Calculated properties

formula  case  theory  density of states N(E) averaged over approximately E_F ± 0.2 eV [states/eV per atom]
Y6GaAs2  (10-10) film, about 14 Å thick (on the ordered crystal's own axes), with Lu for the outermost Y  HSE06 hybrid DFT  0.674